Calculated properties

Compound  Symmetry  Method  Result
Ca8As5Se  I-4  r²SCAN+rVV10  unscreened plasma frequency 1.65 eV; square root of the mean-square Fermi velocity 2.38 ×10⁵ m/s; ρ0 × λ 46.7 ×10⁻¹⁶ Ω m²; plasma frequency along the direction where it is lowest 1.65 eV; plasma frequency along the direction where it is highest 1.66 eV; ρλ product along the best axis 46.2 ×10⁻¹⁶ Ω m²
ZrRu2IrB  P4/mmm  r2SCAN  unscreened plasma frequency 4.10 eV; square root of the mean-square Fermi velocity 5.72 ×10⁵ m/s; ρ0 × λ 17.0 ×10⁻¹⁶ Ω m²; plasma frequency along the direction where it is lowest 3.68 eV; plasma frequency along the direction where it is highest 4.29 eV; ρλ product along the best axis 15.7 ×10⁻¹⁶ Ω m²
ScCu₃Ga₂  P6₃/mmc  r2SCAN  unscreened plasma frequency 4.84 eV; square root of the mean-square Fermi velocity 6.56 ×10⁵ m/s; ρ0 × λ 14.4 ×10⁻¹⁶ Ω m²; plasma frequency along the direction where it is lowest 2.89 eV; plasma frequency along the direction where it is highest 5.57 eV; ρλ product along the best axis 10.9 ×10⁻¹⁶ Ω m²
SrAlSi  P6₃/mmc  r2SCAN  unscreened plasma frequency 3.67 eV; square root of the mean-square Fermi velocity 5.63 ×10⁵ m/s; ρ0 × λ 21.2 ×10⁻¹⁶ Ω m²; plasma frequency along the direction where it is lowest 2.63 eV; plasma frequency along the direction where it is highest 4.09 eV; ρλ product along the best axis 17.1 ×10⁻¹⁶ Ω m²
MnIr3  Pm-3m  r2SCAN  unscreened plasma frequency 5.50 eV; square root of the mean-square Fermi velocity 4.19 ×10⁵ m/s; ρ0 × λ 7.55 ×10⁻¹⁶ Ω m²
NbAsSe₃  Pnma  r²SCAN+rVV10  unscreened plasma frequency 1.02 eV; square root of the mean-square Fermi velocity 1.66 ×10⁵ m/s; ρ0 × λ 89.4 ×10⁻¹⁶ Ω m²; plasma frequency along the direction where it is lowest 0.47 eV; plasma frequency along the direction where it is highest 1.45 eV; ρλ product along the best axis 45.7 ×10⁻¹⁶ Ω m²
LiAg2Cl6  P21/c  r²SCAN+rVV10  unscreened plasma frequency 1.44 eV; square root of the mean-square Fermi velocity 1.90 ×10⁵ m/s; ρ0 × λ 49.4 ×10⁻¹⁶ Ω m²; plasma frequency along the direction where it is lowest 0.66 eV; plasma frequency along the direction where it is highest 1.86 eV; ρλ product along the best axis 32.9 ×10⁻¹⁶ Ω m²
Nb₁₂RuSn₃  Pmmm  r2SCAN  unscreened plasma frequency 2.29 eV; square root of the mean-square Fermi velocity 2.18 ×10⁵ m/s; ρ0 × λ 22.5 ×10⁻¹⁶ Ω m²; plasma frequency along the direction where it is lowest 2.12 eV; plasma frequency along the direction where it is highest 2.39 eV; ρλ product along the best axis 20.8 ×10⁻¹⁶ Ω m²
CaRh2Zn4  P42/mnm  r2SCAN  unscreened plasma frequency 4.89 eV; square root of the mean-square Fermi velocity 6.33 ×10⁵ m/s; ρ0 × λ 14.3 ×10⁻¹⁶ Ω m²; plasma frequency along the direction where it is lowest 4.28 eV; plasma frequency along the direction where it is highest 5.93 eV; ρλ product along the best axis 10.1 ×10⁻¹⁶ Ω m²
Ca2Bi4Sb  I4/mmm  r²SCAN+rVV10  unscreened plasma frequency 6.24 eV; square root of the mean-square Fermi velocity 10.1 ×10⁵ m/s; ρ0 × λ 13.4 ×10⁻¹⁶ Ω m²; plasma frequency along the direction where it is lowest 5.21 eV; plasma frequency along the direction where it is highest 6.69 eV; ρλ product along the best axis 11.8 ×10⁻¹⁶ Ω m²
LaEuPd₂As₂  P3̄m1  r2SCAN  unscreened plasma frequency 2.34 eV; square root of the mean-square Fermi velocity 2.78 ×10⁵ m/s; ρ0 × λ 29.6 ×10⁻¹⁶ Ω m²; plasma frequency along the direction where it is lowest 0.75 eV; plasma frequency along the direction where it is highest 2.82 eV; ρλ product along the best axis 20.3 ×10⁻¹⁶ Ω m²
Ca₃YZn₄  P4/mmm  r2SCAN  unscreened plasma frequency 4.74 eV; square root of the mean-square Fermi velocity 5.85 ×10⁵ m/s; ρ0 × λ 13.4 ×10⁻¹⁶ Ω m²; plasma frequency along the direction where it is lowest 3.72 eV; plasma frequency along the direction where it is highest 5.17 eV; ρλ product along the best axis 11.8 ×10⁻¹⁶ Ω m²
CoNiB  Fmmm  r2SCAN  unscreened plasma frequency 2.94 eV; square root of the mean-square Fermi velocity 2.31 ×10⁵ m/s; ρ0 × λ 14.3 ×10⁻¹⁶ Ω m²; plasma frequency along the direction where it is lowest 2.39 eV; plasma frequency along the direction where it is highest 3.58 eV; ρλ product along the best axis 10.8 ×10⁻¹⁶ Ω m²
Sr₂AgAs  Amm2  r²SCAN+rVV10  unscreened plasma frequency 0.53 eV; square root of the mean-square Fermi velocity 2.23 ×10⁵ m/s; ρ0 × λ 428 ×10⁻¹⁶ Ω m²; plasma frequency along the direction where it is lowest 0.40 eV; plasma frequency along the direction where it is highest 0.70 eV; ρλ product along the best axis 272 ×10⁻¹⁶ Ω m²
Ta₂RhAl₃  P6₃/mmc  r2SCAN  unscreened plasma frequency 3.31 eV; square root of the mean-square Fermi velocity 3.37 ×10⁵ m/s; ρ0 × λ 16.3 ×10⁻¹⁶ Ω m²; plasma frequency along the direction where it is lowest 2.88 eV; plasma frequency along the direction where it is highest 4.02 eV; ρλ product along the best axis 11.7 ×10⁻¹⁶ Ω m²
Sc₆PtBi₂  P6̄2m  r2SCAN  unscreened plasma frequency 2.13 eV; square root of the mean-square Fermi velocity 2.47 ×10⁵ m/s; ρ0 × λ 28.2 ×10⁻¹⁶ Ω m²; plasma frequency along the direction where it is lowest 1.49 eV; plasma frequency along the direction where it is highest 3.02 eV; ρλ product along the best axis 14.4 ×10⁻¹⁶ Ω m²
CaAg₂ZnGa  Imm2  r2SCAN  unscreened plasma frequency 6.03 eV; square root of the mean-square Fermi velocity 8.69 ×10⁵ m/s; ρ0 × λ 12.3 ×10⁻¹⁶ Ω m²; plasma frequency along the direction where it is lowest 5.53 eV; plasma frequency along the direction where it is highest 6.34 eV; ρλ product along the best axis 11.2 ×10⁻¹⁶ Ω m²
VCoIr  P63/mmc  r2SCAN  unscreened plasma frequency 3.05 eV; square root of the mean-square Fermi velocity 3.36 ×10⁵ m/s; ρ0 × λ 21.4 ×10⁻¹⁶ Ω m²; plasma frequency along the direction where it is lowest 2.45 eV; plasma frequency along the direction where it is highest 3.98 eV; ρλ product along the best axis 12.9 ×10⁻¹⁶ Ω m²
ScAgZn11  C2/m  r2SCAN  unscreened plasma frequency 5.58 eV; square root of the mean-square Fermi velocity 8.46 ×10⁵ m/s; ρ0 × λ 14.1 ×10⁻¹⁶ Ω m²; plasma frequency along the direction where it is lowest 5.09 eV; plasma frequency along the direction where it is highest 6.43 eV; ρλ product along the best axis 11.4 ×10⁻¹⁶ Ω m²
Fr₃Te₂Se₂  P1̄  r²SCAN+rVV10  unscreened plasma frequency 2.03 eV; square root of the mean-square Fermi velocity 3.23 ×10⁵ m/s; ρ0 × λ 55.1 ×10⁻¹⁶ Ω m²; plasma frequency along the direction where it is lowest 0.38 eV; plasma frequency along the direction where it is highest 3.46 eV; ρλ product along the best axis 20.5 ×10⁻¹⁶ Ω m²
CrZr₃S₈  R3̄m  r²SCAN+rVV10  unscreened plasma frequency 1.70 eV; square root of the mean-square Fermi velocity 2.07 ×10⁵ m/s; ρ0 × λ 37.9 ×10⁻¹⁶ Ω m²; plasma frequency along the direction where it is lowest 1.16 eV; plasma frequency along the direction where it is highest 1.91 eV; ρλ product along the best axis 30.6 ×10⁻¹⁶ Ω m²
Y₂IrAgGa₄  Amm2  r2SCAN  unscreened plasma frequency 3.79 eV; square root of the mean-square Fermi velocity 5.17 ×10⁵ m/s; ρ0 × λ 18.7 ×10⁻¹⁶ Ω m²; plasma frequency along the direction where it is lowest 3.08 eV; plasma frequency along the direction where it is highest 4.60 eV; ρλ product along the best axis 13.1 ×10⁻¹⁶ Ω m²
Ra₂CeIrO₆  Fm3̄m  r2SCAN  unscreened plasma frequency 1.84 eV; square root of the mean-square Fermi velocity 2.27 ×10⁵ m/s; ρ0 × λ 34.0 ×10⁻¹⁶ Ω m²; spin polarization P of the electric current -100 %
CoNi₃Pt  P2₁/m  r2SCAN  unscreened plasma frequency 5.15 eV; square root of the mean-square Fermi velocity 3.14 ×10⁵ m/s; ρ0 × λ 8.57 ×10⁻¹⁶ Ω m²; plasma frequency along the direction where it is lowest 4.96 eV; plasma frequency along the direction where it is highest 5.30 eV; ρλ product along the best axis 7.33 ×10⁻¹⁶ Ω m²
V4MoSn  P4/mmm  r2SCAN  unscreened plasma frequency 2.55 eV; square root of the mean-square Fermi velocity 2.43 ×10⁵ m/s; ρ0 × λ 20.7 ×10⁻¹⁶ Ω m²; plasma frequency along the direction where it is lowest 1.50 eV; plasma frequency along the direction where it is highest 2.94 eV; ρλ product along the best axis 15.9 ×10⁻¹⁶ Ω m²
Mg2Ru2SnGe  P4mm  r2SCAN  unscreened plasma frequency 2.58 eV; square root of the mean-square Fermi velocity 3.74 ×10⁵ m/s; ρ0 × λ 29.6 ×10⁻¹⁶ Ω m²; plasma frequency along the direction where it is lowest 1.06 eV; plasma frequency along the direction where it is highest 3.07 eV; ρλ product along the best axis 21.3 ×10⁻¹⁶ Ω m²
Ir₂Zn₁₁  I4̄3m  r2SCAN  unscreened plasma frequency 4.03 eV; square root of the mean-square Fermi velocity 5.68 ×10⁵ m/s; ρ0 × λ 18.0 ×10⁻¹⁶ Ω m²
MgIn₁₂Ga₇  R3̄  r2SCAN  unscreened plasma frequency 5.56 eV; square root of the mean-square Fermi velocity 8.47 ×10⁵ m/s; ρ0 × λ 14.4 ×10⁻¹⁶ Ω m²; plasma frequency along the direction where it is lowest 5.36 eV; plasma frequency along the direction where it is highest 5.65 eV; ρλ product along the best axis 14.1 ×10⁻¹⁶ Ω m²
Sr₄Mg₆F₁₉  I23  r2SCAN  unscreened plasma frequency 2.06 eV; square root of the mean-square Fermi velocity 5.83 ×10⁵ m/s; ρ0 × λ 67.1 ×10⁻¹⁶ Ω m²
rock salt YbAs  -  r2SCAN  unscreened plasma frequency 3.39 eV; square root of the mean-square Fermi velocity 1.99 ×10⁵ m/s; ρ0 × λ 11.7 ×10⁻¹⁶ Ω m²
BaMgCu  P6̄2m  r2SCAN  unscreened plasma frequency 3.02 eV; square root of the mean-square Fermi velocity 3.64 ×10⁵ m/s; ρ0 × λ 22.0 ×10⁻¹⁶ Ω m²; plasma frequency along the direction where it is lowest 2.72 eV; plasma frequency along the direction where it is highest 3.54 eV; ρλ product along the best axis 16.8 ×10⁻¹⁶ Ω m²
Ca3ZnGa3  C2/m  r2SCAN  unscreened plasma frequency 3.13 eV; square root of the mean-square Fermi velocity 4.27 ×10⁵ m/s; ρ0 × λ 22.6 ×10⁻¹⁶ Ω m²; plasma frequency along the direction where it is lowest 2.43 eV; plasma frequency along the direction where it is highest 4.00 eV; ρλ product along the best axis 14.1 ×10⁻¹⁶ Ω m²